Computed values

[DFT-HSE06] PbAl₂Si₂O₈ (space group P3̄, #147): unit-cell volume = 181.1 Å³, number of atoms in the cell = 13